compound	space group	case	theory	single-axis r.m.s. atomic displacement √⟨u²⟩ of Ni at T = 298 K (r2SCAN meta-GGA) [Å]
ThNiSn	F-43m	element: Ni	r²SCAN, harmonic	0.095